At the r2SCAN level, Ca2H5Rh [I4mm, tetragonal] shows a conduction-band density-of-states effective mass of 1.2 mₑ, a CB effective density of states at 300 K of 3.4e+19 per cm³, a gap to the next-higher conduction band of 1.68 eV, a hole effective mass of 1.6 mₑ, a hole DOS mass m_dh of 3.8 mₑ and a N_v at 300 K of 1.8e+20 per cm³. According to r2SCAN, CoPSe [P2_1/c, monoclinic] has a conduction-band density-of-states effective mass of 2.2 mₑ, a CB effective density of states at 300 K of 8e+19 per cm³, a gap to the next-higher conduction band of 0.00 eV, a hole effective mass of 0.39 mₑ, a hole DOS mass m_dh of 0.67 mₑ and a N_v at 300 K of 1.4e+19 per cm³. According to r2SCAN+U, CeNi2F8 [C2/m] has a conduction-band density-of-states effective mass of 41 mₑ, a CB effective density of states at 300 K of 6.7e+21 per cm³, a separation between the lowest conduction band and the next one of the same spin of 0.00 eV, a hole effective mass of 3.8 mₑ, a hole DOS mass m_dh of 5.3 mₑ and a N_v at 300 K of 3.1e+20 per cm³. At the r2SCAN level, Y2CSe [R3m] shows a conduction-band density-of-states effective mass of 0.95 mₑ, a CB effective density of states at 300 K of 2.3e+19 per cm³, a gap to the next-higher conduction band of 3.06 eV, a hole effective mass of 0.68 mₑ, a hole DOS mass m_dh of 1.3 mₑ and a N_v at 300 K of 3.9e+19 per cm³.